1. Sr2MgZn2Sn2(PO4)4 [P1]: r2SCAN E_above_hull 106 meV/atom, cohesive energy E_c 5.12 eV/atom, calculated density 4.02 g/cm³, heat of formation with spin-orbit effects included -2.386 eV/atom
2. trigonal OsTl2F6 [P-3m1]: r2SCAN E_above_hull 11 meV/atom, cohesive energy E_c 3.94 eV/atom, calculated density 7.98 g/cm³, heat of formation with spin-orbit effects included -1.947 eV/atom
3. monoclinic TcLa2LiO6 [P21/c]: r2SCAN E_above_hull 0.0 meV/atom, cohesive energy E_c 6.12 eV/atom, calculated density 6.42 g/cm³
4. rhombohedral Ba2NH [R-3m]: r2SCAN E_above_hull 13 meV/atom, cohesive energy E_c 3.47 eV/atom, calculated density 5.01 g/cm³
5. triclinic Ba9Ta2N12 [P-1]: r2SCAN E_above_hull 44 meV/atom, cohesive energy E_c 4.95 eV/atom, calculated density 6.06 g/cm³, heat of formation with spin-orbit effects included -0.960 eV/atom
6. monoclinic CrCsO3F [Cc]: r2SCAN E_above_hull 0.0 meV/atom, cohesive energy E_c 4.47 eV/atom, calculated density 3.57 g/cm³
7. CoScCl6 [C2]: r2SCAN+U+rVV10 E_above_hull 69 meV/atom, calculated density 2.87 g/cm³
8. Th3MoN6 [Cmc21]: r2SCAN E_above_hull 0.0 meV/atom, cohesive energy E_c 6.85 eV/atom, calculated density 9.04 g/cm³, heat of formation with spin-orbit effects included -1.628 eV/atom
9. tetragonal PrLaO2Br2 [P4mm]: r2SCAN+rVV10 (remark: 4f levels left out) E_above_hull 0.0 meV/atom, calculated density 6.23 g/cm³
10. monoclinic Sr2K2CsCl7 [C2/m]: r2SCAN+rVV10 E_above_hull 88 meV/atom, cohesive energy E_c 3.85 eV/atom, calculated density 2.50 g/cm³
11. C14H14ClNO2S [P-1]: r2SCAN+rVV10 E_above_hull 224 meV/atom, cohesive energy E_c 4.87 eV/atom, calculated density 1.53 g/cm³
12. monoclinic CsCrAs2O8 [C2/m]: r2SCAN+U E_above_hull 118 meV/atom, calculated density 4.01 g/cm³
13. monoclinic GdSbO4 [P21/c]: r2SCAN E_above_hull 0.0 meV/atom, cohesive energy E_c 5.56 eV/atom, calculated density 7.41 g/cm³, heat of formation with spin-orbit effects included -2.566 eV/atom
14. Ca2N2S [C2/c]: r2SCAN E_above_hull 39 meV/atom, cohesive energy E_c 4.67 eV/atom, calculated density 2.68 g/cm³
15. monoclinic NpCsI4 [C2/c]: r2SCAN+U E_above_hull 34 meV/atom, calculated density 4.57 g/cm³
16. orthorhombic LiAsF6·H2O [Imma]: r2SCAN E_above_hull 0.0 meV/atom, cohesive energy E_c 3.74 eV/atom, calculated density 2.98 g/cm³